Computed values

Q: What does DFT-HSE06 give for Cd2Ge2AsP3 [C2] (+1% strain applied along the [100] axis)?
A: The maximum first-shell As–neighbour separation r_max is 2.644 Å and the average lateral strain is -0.291 %.

Q: What does DFT-r2SCAN give for Al3Sb2As [Cmcm]?
A: The maximum first-shell As–neighbour separation r_max is 2.767 Å.